Simulation summary

Compound; Space group; Method; Remark; Surface energy γ [J m⁻²]
trigonal Ho2O2S(01-11) slab; P-3m1, trigonal; r2SCAN+rVV10; -; 1.04
cubic TiFeIrGa(311) slab; F-43m, cubic; r2SCAN+rVV10; may be polar; 2.64